Simulation summary

Q: What does DFT-r2SCAN give for CaRuSn in P4/nmm?
A: The mean Bader charge (Ca) is 1.37 e, the mean Bader charge (Ru) is -0.88 e and the mean Bader charge (Sn) is -0.49 e.

Q: What does DFT-r2SCAN give for Pd3Ag2Sb2 in R-3m?
A: The states at the Fermi level per eV per atom of its element (Pd 4d) is 0.17, the states at the Fermi level per eV per atom of its element (Ag 4d) is 0.023, the states at the Fermi level per eV per atom of its element (Sb 5s) is 0.052 and the states at the Fermi level per eV per atom of its element (Sb 5p) is 0.26.

Q: What does DFT-PBEsol give for H4SnNBr3 in R3?
A: The electron effective mass is 0.39 electron masses.

Task: estimate the HSE06 + spin-orbit coupling result for the GaAsSb (Sb fraction 0.125)/gallium arsenide heterojunction on a (110) Al0.8125Ga0.1875As substrate.
Answer: electron barrier from the first layer into the second 0.004 eV, hole barrier from the first layer into the second 0.207 eV, calculated first layer's gap 1.060 eV and calculated second layer's gap 1.272 eV

Task: estimate the DFT-r2SCAN result for Y2AlSiC in P2_1/m.
Answer: field gradient Vzz (C) 0.59 ×10²¹ V/m² and field gradient's asymmetry (C) 0.06

Q: What does DFT-r2SCAN give for Ca8Pt2Ga in C2/m?
A: The states at the Fermi level per eV per atom of its element (Ca 3d) is 0.44, the states at the Fermi level per eV per atom of its element (Pt 5d) is 0.066, the states at the Fermi level per eV per atom of its element (Ga 4s) is 0.018 and the states at the Fermi level per eV per atom of its element (Ga 4p) is 1.21.

Q: What does DFT-HSE06 give for MnGeO4 in I4_1md?
A: The calculated band gap is 2.46 eV.

Task: estimate the r2SCAN+rVV10 result for a neutral P vacancy in KAlH4P4O14 in P-1 (site 2i at 0.32 0.24 0.32, P-rich).
Answer: unrelaxed formation energy 16.43 eV and change of net moment 1 μB

Q: What does r2SCAN+rVV10 give for Pm-3m FeRh(110) on Fddd Sc2Te3(001) (remark: this method failed a lab check: work of separation)?
A: The work of separation is 1.45 J/m².

Q: What does PBEsol on HSE06 bands give for electrons in InAlN2 in Pmc21?
A: The drift mobility at 300 K (a) is 880 cm²/(V s), the drift mobility at 300 K (b) is 860 cm²/(V s) and the drift mobility at 300 K (c) is 660 cm²/(V s).

Task: estimate the r2SCAN+rVV10 result for Ba2Ni5Ge4 in C2/m.
Answer: elongation of the equilibrium shape 1.06, flatness of the equilibrium shape 1.61, share of the equilibrium shape on its main form of face 40 %, mean surface energy of the equilibrium shape 1.007 J/m², formation energy of a 5 nm particle -0.320 eV per atom and sphericity of the equilibrium shape 0.88

Q: What does DFT-r2SCAN give for Zr8Rh3Cu in P4/mmm?
A: The plasma frequency is 3.37 eV, the rms Fermi velocity is 3.63 ×10⁵ m/s, the resistivity times mean free path is 16.9 ×10⁻¹⁶ Ω m², the lowest plasma frequency is 2.17 eV, the highest plasma frequency is 3.84 eV and the resistivity times mean free path along best axis is 13.2 ×10⁻¹⁶ Ω m².

Q: What does DFT-PBEsol give for Zn2VSe4 in I-4?
A: The reflectance at 589 nm is 36.58 %, the refractive index at 589 nm is 3.827, the extinction coefficient at 589 nm is 0.915, the refractive index at 193 nm is 1.974 and the extinction coefficient at 193 nm is 1.787.

Task: estimate the DFT-PBEsol result for Ti2CuAl3 in R-3m (+2.25% biaxial strain in the (11-20) plane).
Answer: density of states within about 0.2 eV of the Fermi level 0.938 states/eV per atom, spin polarisation near the Fermi level -7.37 %, largest spin moment on one atom 0.208 μB, energy relative to the unstrained cell 13.32 meV/atom and mean in-plane stress, positive in tension 6.144 GPa

Q: What does r2SCAN+rVV10 give for SrGa2Se4 in Cccm?
A: The bulk over shear modulus is 1.60, the longitudinal sound speed is 3.69 km/s, the transverse sound speed is 2.15 km/s, the mean sound speed is 2.39 km/s, the Debye temperature is 238 K and the minimum lattice thermal conductivity is 0.50 W/(m K).

Q: What does DFT-r2SCAN give for YMg4Al2 in Cmmm?
A: The interband ε2 (0.5 eV) is 49, the interband ε2 (0.75 eV) is 40, the interband ε2 (1 eV) is 37, the interband ε2 (1.25 eV) is 33, the interband ε2 (1.5 eV) is 34 and the interband ε2 (2 eV) is 25.

Task: estimate the r2SCAN+D3(BJ) result for Au4H4SeS3 in Cm ((100) biaxial strain, ε = -0.8%).
Answer: calculated smallest direct gap 1.805 eV

Task: estimate the DFT-r2SCAN result for La3TiP5 in P6_3/mcm.
Answer: shear modulus 45.1 GPa, Young's modulus 114 GPa, Poisson ratio 0.26, density 5.31 g/cm³, hydrostatic bulk modulus 79.2 GPa and universal anisotropy index 0.09

Q: What does DFT-r2SCAN give for MgSc2CSn in P4/mmm?
A: The calculated band gap is 0.00 eV.

Task: estimate the DFT-r2SCAN result for Sc2PdAl3 in R-3m.
Answer: permittivity at 633 nm (ε1) -6.2 and permittivity at 633 nm (ε2) 14

Task: estimate the DFT-PBEsol result for Sc3Al3N2O6 in C2/m.
Answer: hole mass (harmonic mean over directions) 1.314 m_e, shear modulus (Hill average) 66.77 GPa, Young's modulus (Hill average) 179.1 GPa, Poisson's ratio (Hill average) 0.341, longitudinal speed of sound in a polycrystal 8.582 km/s and transverse speed of sound in a polycrystal 4.213 km/s

Task: estimate the r2SCAN+rVV10 result for amorphous Hf22.2Si6.9Zr5.5O57.5N7.8 (remark: a learned potential made the glass).
Answer: Cahill-Pohl minimum thermal conductivity at 300 K 0.93 W/(m K), Cahill-Pohl minimum thermal conductivity at high temperature 1.0 W/(m K), longitudinal speed of sound 4.84 km/s and transverse speed of sound 2.57 km/s

Q: What does r2SCAN + spin-orbit coupling give for Fr2RbTaTe4 in I-42m?
A: The valence split off energy is 0.39 eV, the valence spin splitting is 0.00 meV, the conduction spin splitting is 2 meV and the conduction spin splitting coefficient α is 0.09 eV Å.

Task: estimate the r2SCAN+U result for TlFeTc2O8 in P-1.
Answer: volume 17.1 Å³ per atom